Li2MgSn6B16N16Se14 in P3, #143 | r2SCAN+rVV10 | total magnetic moment: 0.00 μB per formula unit
Tl3Bi3PaTe8 in R-3m, #166 | r2SCAN+rVV10 | net moment per formula unit: 0.00 μB
ScMoO4 in P2/c | r2SCAN0 | magnetic moment: 0.00 μB per formula unit
RhIr in Fd-3m | r²SCAN | magnetic moment per formula unit: 0.00 μB
Ag5S3 in P21/c, #14 | r2SCAN+rVV10 | magnetic moment: 0.00 μB per formula unit
caledonite Pb5Cu2(CO3)(SO4)3(OH)6 | r²SCAN | net moment per formula unit: 0.00 μB
Y2ZrO5 in C2/c, #15 | r²SCAN | total magnetic moment: 0.00 μB per formula unit
lithium metaarsenate in C2/c, #15 | r2SCAN+rVV10 | total spin moment: 0.00 μB per formula unit